DFT results

* WN (space group P63mc): PBE volume of the unit cell (Z = 2) 47.40 Å³
* Pd3Pt3Sn2 (space group Pmmm): r2SCAN volume of the unit cell (Z = 1) 129.1 Å³, volume per atom 16.14 Å³
* Rh10SnPb (space group C2/m): PBEsol (remark: doubtful: it relaxed to a cell whose proportions differ from the given one's by over 8%) volume of the unit cell 351.2 Å³, number of atoms in the cell 24, volume per atom 14.63 Å³
* Li2Mn3Al3B16 (space group P6/mmm): r2SCAN volume of the unit cell (24 atoms) 198.7 Å³
* Li2NiF5 (space group C2/m): r²SCAN+U volume of the unit cell 167.4 Å³, number of formula units Z 2, volume per atom 10.46 Å³
* Cu2GeSe3 (space group Cmc21): SevenNet-0 (machine-learned potential) volume of the unit cell (24 atoms) 534.6 Å³
* CdGePBi (space group R3m): SevenNet-l3i5 (machine-learned potential) volume of the unit cell (hexagonal axes) 315.8 Å³, number of atoms in the cell 12, volume per atom 26.32 Å³
* Co3PtTe4 (space group P2/m): PBE volume of the unit cell (8 atoms) 151.0 Å³, volume per atom 18.87 Å³